DFT results

With vdW-DF-C09, we obtain for Ni$_6$VNb (C2/m, no. 12) a volume of the unit cell of 182.2 Å³, a number of formula units Z of 2 and a volume per atom of 11.39 Å³.

With HSEsol, we obtain for PrCsS$_2$ (P6$_3$/mmc, no. 194) a unit cell volume of 245.9 Å³ and a number of atoms in the cell of 8.

Calculations on A15 V3Pd (Pm-3n) with SOGGA yield a unit cell volume of 106.5 Å³, a number of atoms in the cell of 8 and a volume per atom of 13.32 Å³.

Calculations on Al$_9$NiRu$_2$Ta$_4$ (P4mm, no. 99) with DFT (PBEsol) yield a unit cell volume of 240.1 Å³ and a number of atoms in the cell of 16.

With r2SCAN+SOC, we obtain for Ru$_3$WAl$_2$Ti$_2$ (P4mm, no. 99) a conventional cell volume of 114.6 Å³ and a number of atoms in the cell of 8.

Calculations on Y4CoCuS2 (Pm) with r2SCAN meta-GGA yield a unit cell volume (Z = 1) of 168.5 Å³.

Calculations on C$_{16}$H$_{15}$N$_3$O$_2$S (P$\bar{1}$, no. 2) with r2SCAN+rVV10 yield a unit cell volume of 717.8 Å³ and a number of atoms in the cell of 74.

Calculations on Dy2 Ge1 Pd1 (P2$_{1}$/m) with r2SCAN meta-GGA yield a volume of the unit cell (8 atoms) of 181.8 Å³ and a volume per atom of 22.72 Å³.

With r2SCAN meta-GGA, we obtain for In$_5$PtCa$_3$ (P$\bar{6}$2m, no. 189) a unit cell volume (9 atoms) of 226.3 Å³ and a volume per atom of 25.15 Å³.

With r2SCAN+U, we obtain for VTlFr$_2$F$_6$ (R$\bar{3}$m, no. 166) a unit-cell volume (hexagonal axes) of 605.1 Å³, a number of formula units Z of 3 and a volume per atom of 20.17 Å³.

Calculations on Ti$_7$O$_{10}$ (C2/m, no. 12) with r2SCAN meta-GGA yield a unit cell volume of 347.8 Å³ and a number of atoms in the cell of 34.

Calculations on Li5Sn (P6/mmm) with r2SCAN meta-GGA yield a unit cell volume (Z = 1) of 109.3 Å³.

Calculations on K2CrIr3As4 (C222) with r2SCAN meta-GGA yield a unit cell volume of 437.2 Å³ and a number of atoms in the cell of 20.

With r2SCAN+U, we obtain for Cd2Ni3F15 (R3) a unit-cell volume (hexagonal axes, Z = 3) of 730.2 Å³.

Calculations on TaS$_2$H (R3m, no. 160) with HSE06+D3 yield a unit cell volume (hexagonal axes, Z = 3) of 181.4 Å³ and a volume per atom of 15.12 Å³.

Calculations on ordered GeS$_{0.25}$Se$_{0.75}$ (P4/mmm, no. 123) with vdW-DF yield a conventional cell volume (8 atoms) of 196.5 Å³.

Calculations on Cu$_3$Si$_2$Bi$_3$ (P1, no. 1) with r2SCAN+rVV10 yield a volume of the unit cell of 1730 Å³ and a number of atoms in the cell of 80.

Calculations on Mo$_8$ScLa$_{15}$O$_{48}$ (Cm, no. 8) with HSE06 hybrid DFT yield a conventional cell volume of 2301 Å³ and a number of atoms in the cell of 144.

Calculations on Sb3Al2P3As2 (R3m) with PET-OMAD-S (machine-learned potential) yield a unit cell volume (hexagonal axes, 30 atoms) of 825.2 Å³ and a volume per atom of 27.51 Å³.

With PET-OMAD-S (machine-learned potential), we obtain for YSc2AlN4 (R3m) a unit cell volume (hexagonal axes) of 268.6 Å³, a number of formula units Z of 3 and a volume per atom of 11.19 Å³.

With r2SCAN meta-GGA, we obtain for Ga$_2$SrBaGe$_2$ (P$\bar{3}$m1, no. 164) a cell volume of 158.2 Å³ and a number of formula units Z of 1.

Calculations on BeZn2SeTeS (Cm) with PET-OMat-S (machine-learned potential) yield a unit cell volume of 531.0 Å³, a number of formula units Z of 4 and a volume per atom of 22.13 Å³.

Calculations on Zn$_4$HgCdSe$_6$ (P3m1, no. 156) with PBEsol+D3(BJ) yield a volume of the conventional unit cell (12 atoms) of 282.9 Å³.

With DFT (PBEsol), we obtain for Al$_2$GaAs$_3$ (I$\bar{4}$m2, no. 119) a cell volume V of 274.4 Å³ and a number of atoms in the cell of 12.

With MACE-MPA-0 (machine-learned potential), we obtain for MoTi$_5$ (P6/mmm, no. 191) a cell volume of 99.43 Å³ and a number of formula units Z of 1.

With r2SCAN meta-GGA, we obtain for Be$_3$Ti$_2$Ge (R$\bar{3}$m, no. 166) a volume of the unit cell (hexagonal axes, Z = 3) of 214.7 Å³ and a volume per atom of 11.93 Å³.

Calculations on ZnCuNi$_4$Si$_7$ (Imma, no. 74) with r2SCAN meta-GGA yield a unit cell volume (52 atoms) of 660.4 Å³.

With r2SCAN meta-GGA, we obtain for Ni$_2$SeS (R3m, no. 160) a unit-cell volume (hexagonal axes) of 537.5 Å³, a number of formula units Z of 9 and a volume per atom of 14.93 Å³.

Calculations on AlAu$_2$ (Cmmm, no. 65) with SCAN+rVV10 yield a conventional cell volume of 191.1 Å³ and a number of atoms in the cell of 12.

Calculations on FeSrCaBaO$_6$ (I$\bar{4}$, no. 82) with r2SCAN meta-GGA yield a conventional cell volume (Z = 2) of 280.3 Å³.

Calculations on RuRe (P3m1, no. 156) with MACE-MPA-0 (machine-learned potential) yield a unit cell volume of 144.7 Å³, a number of formula units Z of 5 and a volume per atom of 14.47 Å³.

Calculations on In$_5$CuSe$_4$S$_4$ (P$\bar{4}$2m, no. 111) with r2SCAN+rVV10 yield a unit-cell volume of 360.8 Å³, a number of formula units Z of 1 and a volume per atom of 25.77 Å³.